Calculated properties

At the r2SCAN+rVV10 level, orthorhombic K4Sb3 (space group Cmcm, orthorhombic) shows a visible light transmittance of a 10 nm film of 52 %, an energy width ΔE of the hyperbolic window of 0.51 eV and an average interband dielectric loss factor ε″ over the 800–2500 nm band of 2.6. According to rev-vdW-DF2, orthorhombic Al8O7Cl8 (space group Cmm2, orthorhombic) has a theoretical band gap Eg of 3.7 eV.